## CuLi2Sb (space group #216)
r2SCAN+rVV10 results
calculated density: 5.36 g/cc
signed distance to the hull of all other phases (positive above): 32 meV/atom
cohesive energy of the solid: 3.01 eV atom⁻¹